Simulation summary

Cs2RbCeCl6 (Fm-3m)
functional: r2SCAN+U
maximum chlorine nuclear quadrupole resonance (NQR) frequency: 0.844 MHz